crystal, symmetry, method, volume [Å³/atom]
CaHfSb2, No. 8, HSE, 28